First-principles data

K$_{3}$AlF$_{6}$ (I4/m)
functional: HSE
cell volume V: 315.5 Å³
number of formula units Z: 2
volume per atom: 15.78 Å³

EuAuCd (Pnma)
functional: r²SCAN
unit-cell volume (12 atoms): 297.6 Å³

Lu$_{5}$ScTaO$_{12}$ (P1)
functional: HSE
unit cell volume (Z = 1): 240.1 Å³

KNaSr2Br6 (R3)
functional: LDA
unit-cell volume (hexagonal axes): 1004 Å³
number of formula units Z: 3

HgSnSeTe (P4/mmm)
functional: PET-OMat-S (machine-learned potential)
conventional cell volume (4 atoms): 114.9 Å³
volume per atom: 28.72 Å³

Sc6CoZn5 (Immm)
functional: r²SCAN
unit-cell volume: 428.7 Å³
number of formula units Z: 2

VPtNi$_{2}$Si$_{4}$ (Pm)
functional: GGA-PBEsol
conventional cell volume (Z = 1): 108.5 Å³
volume per atom: 13.56 Å³

SrAl$_{2}$SnO$_{6}$ (P4/mmm)
functional: GGA-PBE
unit cell volume (Z = 1): 107.6 Å³
volume per atom: 10.76 Å³

CuV$_{2}$O$_{6}$ (P$\bar{1}$)
functional: r2SCAN+U
cell volume (Z = 1): 110.5 Å³
volume per atom: 12.28 Å³

rock-salt LuN
functional: r2SCAN+rVV10
unit cell volume: 105.4 Å³
number of atoms in the cell: 8
volume per atom: 13.17 Å³

La2Ir3Al5 (Ibam)
functional: r²SCAN
volume of the conventional unit cell: 764.4 Å³
number of atoms in the cell: 40

SrCaF$_{4}$ (P4/nmm)
functional: r²SCAN
unit-cell volume: 171.1 Å³
number of formula units Z: 2

Sr$_{2}$CdO$_{2}$I$_{2}$ (C2/m)
functional: vdW-DF3-opt2
cell volume: 356.0 Å³
number of formula units Z: 2
volume per atom: 25.43 Å³

WS$_{3}$ (Cmce)
functional: PET-OMAD-S (machine-learned potential)
unit cell volume (Z = 8): 764.6 Å³
volume per atom: 23.89 Å³

AlSbO$_{3}$ (P$\bar{3}$1m)
functional: r2SCAN+D4
volume of the unit cell (Z = 2): 176.9 Å³

Ti$_{3}$Al (I4/mmm)
functional: HSE
volume of the conventional unit cell (Z = 2): 132.5 Å³
volume per atom: 16.57 Å³